Sc₂SeTe₂ [R3m] by HSE06 => calculated E_g 1.03 eV
MgHgBeS3 [P3m1] by PBEsol => calculated E_g 1.01 eV
LaZnGa [P4/nmm] by WC => calculated E_g 0.00 eV
AuInS2 [P21] by HSE06 => calculated E_g 1.61 eV
ZnGaAlO4 [Imma] by DD-RSH-CAM with spin-orbit coupling => calculated E_g 6.78 eV
Al₃B₂P₅ [R3m] by r²SCAN+rVV10 => calculated E_g 1.18 eV
Sc₂InN₃ [I4/mmm], at 10 gigapascals by PBEsol => calculated E_g 0.34 eV
Gd₂Si₀.₃₇₅Ge₀.₆₂₅O₅ [P2₁/c], disordered solid solution by HSE06 => calculated E_g 5.91 eV
C₄H₅ClN₂O₄ [P2₁/c], at 4.5 gigapascals by r²SCAN+D3(BJ) => calculated E_g 3.55 eV
LaPd4Ga [Cmmm] by HSE06 => calculated E_g 0.00 eV
GaAsO₄ [I-4] by PBEsol => calculated E_g 3.53 eV
beta-LiErO₂ by HSE06 (remark: 4f levels left out) => calculated E_g 5.80 eV
K₂HfTaO₆ [P4/mmm] by MS-PBEl => calculated E_g 0.00 eV
SrCuSi [P-6m2] by OFR2 => calculated E_g 0.00 eV
Cd₂Zn₃Se₅ [R3m] by HSE06 => calculated E_g 1.73 eV
LiSr₃AuO₆ [R-3c] by HSE06 => calculated E_g 3.78 eV